- cesium molybdate (Cs2MoO4) in Fddd: DFT-HSE06 calculated minimum direct band gap 6.16 eV, ρ_calc 3.96 g cm⁻³, formation energy with respect to competing phases -179 meV/atom; vs lab value: Cs2MoO4 (orthorhombic, Pnma): density 4.36 g/cm³ (ceramic, 298 K, theoretical density from X-ray lattice parameters, powder XRD)
- cesium peroxide (Cs2O2) in Cmce: DFT-HSE06 calculated minimum direct band gap 3.26 eV
- CuHgInI6 (copper mercury indium iodide) in C2: r²SCAN+rVV10 calculated minimum direct band gap 1.50 eV
- CaGeO3 in R-3c: DFT-HSE06 calculated minimum direct band gap 3.88 eV, ρ_calc 5.16 g cm⁻³, formation energy with respect to competing phases 103 meV/atom; vs lab value: CaGeO3 (perovskite, Pnma): density 5.17 g/cm³